a-SiO₂–La₂O₃ (88.9 mol% SiO₂, 11.1 mol% La₂O₃); DFT-r2SCAN (remark: a learned potential made the glass); formation energy: -3.072 eV/atom
a-Al₂O₃–SiO₂–TiO₂ (29.9 mol% Al₂O₃, 57.1 mol% SiO₂, 13 mol% TiO₂); DFT-r2SCAN (remark: a learned potential made the glass); formation energy: -3.007 eV/atom